Simulation summary

Q: What does rev-vdW-DF2 give for SnBiS (C2/m, No. 12) (at 1.5 GPa)?
A: The volume is 28.8 Å³ per atom.

Q: What does r2SCAN meta-GGA give for Sr2Rh4Sn3As (P-4m2, No. 115)?
A: The volume is 21.4 Å³ per atom.